First-principles data

SnVO4 (space group Cmmm) was studied in r2SCAN+U, where its cell volume V equals 131.3 Å³, its number of formula units Z equals 2 and its volume per atom equals 10.94 Å³.
AsSeS (space group C2/m) was studied in vdW-DF-cx, where its volume of the conventional unit cell equals 261.4 Å³, its number of formula units Z equals 4 and its volume per atom equals 21.78 Å³.
Within PBEsol, zinc-blende MgSe (space group F-43m) is found to have a unit cell volume of 209.2 Å³ and a number of atoms in the cell of 8.
rhombohedral thallium bismuth ditelluride (TlBiTe$_2$) (space group R-3m, #166) was studied in r2SCAN, where its conventional cell volume (hexagonal axes, 12 atoms) equals 428.2 Å³ and its volume per atom equals 35.68 Å³.
orthorhombic nickel sulphate (NiSO$_4$) (space group Cmcm, #63) was studied in r2SCAN, where its volume of the unit cell (Z = 4) equals 254.6 Å³.
trigonal rubidium magnesium chromium fluoride RbMgCrF$_6$ (space group P312, #149) was studied in r2SCAN, where its unit cell volume equals 143.4 Å³ and its number of formula units Z equals 1.
Within PBE, orthorhombic GeHf$_2$O$_6$ (space group C222, #21) is found to have a conventional cell volume of 403.4 Å³, a number of atoms in the cell of 18 and a volume per atom of 22.41 Å³.
Within SevenNet-l3i5+D3(BJ) (machine-learned potential), α-quartz beryllium difluoride (space group P3$_1$21, #152) is found to have a unit cell volume of 98.56 Å³ and a number of formula units Z of 3.
trigonal cesium neodymium molybdenum oxide CsNdMo$_2$O$_8$ (space group P-3m1, #164) was studied in r2SCAN, where its volume of the conventional unit cell (Z = 1) equals 268.6 Å³.
tetragonal radium lanthanum iron sulfide RaLa$_2$FeS$_5$ (space group I4/mcm, #140) was studied in r2SCAN, where its unit cell volume equals 884.9 Å³ and its number of formula units Z equals 4.
Within r2SCAN+U, tetragonal lithium manganese oxide Li$_3$Mn$_4$O$_8$ (space group P4$_3$2$_1$2, #96) is found to have a volume of the conventional unit cell (60 atoms) of 578.4 Å³.
P2S (space group Imm2) was studied in r2SCAN, where its volume of the conventional unit cell (Z = 8) equals 595.7 Å³.
Within PBE, rhombohedral Y$_2$ScB$_4$N (space group R-3m, #166) is found to have a unit cell volume (hexagonal axes, 24 atoms) of 286.3 Å³.
Within r2SCAN, tetragonal scandium cobalt indium boride Sc$_2$Co$_5$InB$_2$ (space group P4/mbm, #127) is found to have a cell volume (20 atoms) of 236.2 Å³.
CdHg2ZnTe4 (space group P3m1) was studied in HSE06, where its conventional cell volume equals 270.2 Å³, its number of formula units Z equals 1 and its volume per atom equals 33.77 Å³.
Ca5Mg4Ag (space group P4/mmm) was studied in r2SCAN, where its cell volume V (Z = 1) equals 299.1 Å³.